compound, theory, isotropic shear modulus [GPa], isotropic Young's modulus [GPa], isotropic Poisson's ratio, elastic constant C11 [GPa], elastic constant C12 [GPa], elastic constant C13 [GPa], measured
rocksalt lithium iodide, DFT (LDA), 17.0, 41.8, 0.228, 48.7, 14.2, 14.2, "shear modulus = 10.89 GPa (NaCl structure, polycrystal, 298 K, Voigt-Reuss-Hill average of single-crystal constants, from single-crystal elastic constants), Young's modulus = 27.45 GPa (NaCl structure, polycrystal, 298 K, Voigt-Reuss-Hill average of single-crystal constants, from single-crystal elastic constants), Poisson's ratio = 0.261 (rock salt, single crystal, 295 K, Hill average of single-crystal constants, ultrasonic pulse), C11 = 28.5 GPa (NaCl type, 298 K, adiabatic), C12 = 14.21 GPa (NaCl type, single crystal, 295 K)"